Computed values

formula  space group  system  method  phonon frequency below which 50% of the heat is carried for a grain size of 100 nm [cm-1]  phonon frequency below which 90% of the heat is carried for a grain size of 100 nm [cm-1]
trigonal magnesium cadmium oxide (Mg2CdO3)  P-3m1  at T = 600 K  r2SCAN  149  364
orthorhombic mercury phosphide (HgP2)  Pna21  at T = 300 K  r2SCAN  49  186